[MACE-MPA-0 (machine-learned potential)] Ba3Pd4Zn4 (I-43m): unit cell volume = 535.4 Å³, number of atoms in the cell = 22, volume per atom = 24.34 Å³
[r2SCAN+rVV10] orthorhombic Cs2HgI (Cmcm): cell volume V = 842.6 Å³, number of atoms in the cell = 16, volume per atom = 52.66 Å³